First-principles data

Task: estimate the r²SCAN+rVV10 with HSE06 band edges result for a vacancy on the Cd sublattice in rhombohedral HgCd3Cl8 (R-3m) (in equilibrium with the competing phases the host would decompose into).
Answer: formation energy with Fermi level at valence band top (charge +2) 2.79 eV, formation energy with Fermi level at valence band top (charge +1) 2.69 eV, formation energy with Fermi level at valence band top (charge 0) 3.21 eV, formation energy with Fermi level at valence band top (charge -1) 4.05 eV and formation energy with Fermi level at valence band top (charge -2) 5.95 eV